DFT results

HSE06 hybrid DFT run on trigonal Li2SiF6 (lithium hexafluorosilicate) [P31c] finished: volume of the unit cell = 187.0 Å³, number of atoms in the cell = 18
DFT (PBE) run on monoclinic Rb3BiO4 [P2/c] finished: volume of the conventional unit cell = 326.9 Å³, number of formula units Z = 2
HSE06 hybrid DFT run on tetragonal IrPdNi4Ge4Si2 [I4mm] finished: volume of the unit cell (Z = 2) = 328.8 Å³, volume per atom = 13.70 Å³
r2SCAN meta-GGA run on hexagonal Li2Ag [P6/mmm] finished: unit cell volume = 48.36 Å³, number of atoms in the cell = 3, volume per atom = 16.12 Å³
r2SCAN meta-GGA run on Cs2NaSbF6 [Fm-3m] finished: unit cell volume = 747.6 Å³, number of formula units Z = 4
DFT (PBEsol) run on tetragonal Li4CaN2 [I4_1/amd] finished: cell volume = 352.9 Å³, number of formula units Z = 4
r²SCAN+U run on monoclinic Rb2KUF6 [P2_1/c] finished: volume of the unit cell (Z = 2) = 422.6 Å³
MACE-MPA-0 (machine-learned potential) run on orthorhombic ordered Sc0.8Al0.2N [Immm] finished: conventional cell volume = 218.8 Å³, number of atoms in the cell = 20